DFT results

formula; space group; case; method; surface electron affinity [eV]
HgBeS2; I-42d, no. 122; (101) facet, half a layer of S termination above Hg, from the bulk band edges; DFT-r2SCAN; 4.67
K2NaInSb2; Cmce, no. 64; (110) facet, K termination above Sb and Na, from the bulk band edges; DFT-HSE06; 2.61